Calculated properties

compound	space group	case	theory	remark	result
Ga2MoNb2	#127	-	r²SCAN	-	ε_2^inter(0.5 eV) 93; ε_2^inter(0.75 eV) 53; ε_2^inter(1 eV) 39; ε_2^inter(1.25 eV) 31; ε_2^inter(1.5 eV) 23; ε_2^inter(2 eV) 25
Cu3(TeO3)Cl3	P-1	-	r²SCAN	-	stiffness coefficient c11 80.1 GPa; stiffness coefficient c12 29.6 GPa; stiffness coefficient c13 18.8 GPa; stiffness coefficient c22 77.4 GPa; stiffness coefficient c23 22.2 GPa; stiffness coefficient c33 64.0 GPa
TaScP	#129	-	MACE-MPA-0 (machine-learned potential)	without LO-TO splitting	highest phonon wavenumber at q = 0 (without LO–TO splitting) 325 cm⁻¹
VAlCa2O5	#8	temp. 300 K	r2SCAN+U	-	phonon thermal conductivity 3.9 W m-1 K-1; isotopically pure lattice thermal conductivity 3.9 W m-1 K-1; lattice thermal conductivity of a polycrystal with 100 nm grains 3.2 W m-1 K-1; lattice thermal diffusivity 1.5 mm²/s; volumetric heat capacity at constant volume 2.62 MJ/(m³ K); heat-capacity-weighted anharmonic phonon linewidth as a percentage of frequency 2.4
HTeO3	#33	v_{O} defect, 4a position with (x, y, z) = (0.15, 0.84, 0.22)	r2SCAN+rVV10 with HSE06 band edges	further charges may be stable	(+2/+1) double donor level above the valence band 0.61 eV; (+2/+1) double donor level below the conduction band 3.35 eV; (+1/0) donor level above the valence band 0.62 eV; (+1/0) donor level below the conduction band 3.34 eV
HgPb3Te4	#160	-	vdW-DF3-opt2	-	reciprocal of the direction-averaged inverse hole effective mass 0.438 m₀
La3Ni2Ru4	P-1	-	r²SCAN	-	5d-projected local density of states at the Fermi level per eV per lanthanum atom 0.26; 4f-projected local density of states at the Fermi level per eV per lanthanum atom 0.056; 3d-projected local density of states at the Fermi level per eV per nickel atom 0.52; 4d-projected local density of states at the Fermi level per eV per ruthenium atom 0.92
Ni2BaF6	#162	-	r2SCAN+U shifted to the HSE06 gap	-	n_∞ 1.49; high-frequency dielectric constant ε_∞ 2.23; refractive index at 589 nm 1.50; static electronic birefringence 0.001; 589 nm birefringence 0.001; reciprocal dispersive power 78